DFT results

Within DFT (PBEsol), MgNi$_3$B in #221 is found to have a volume of the unit cell (5 atoms) of 55.70 Å³.